Computed values

## La0.5Y0.5ScO3/LaAl0.5Sc0.5O3 interface, pseudomorphic on La0.5Y0.5ScO3(001)
a dielectric-dependent hybrid + SOC results
remark: this method failed a lab check: barrier for electrons
conduction band offset of LaAl0.5Sc0.5O3 with respect to La0.5Y0.5ScO3: -0.049 eV